Cd2HgS2Se (P3m1) / PET-OMAD-S (machine-learned potential) / unit cell volume (Z = 1) 156.1 Å³
BaHg2Tl2 (P42/mnm) / r2SCAN+rVV10 / unit cell volume 589.0 Å³ / number of formula units Z 4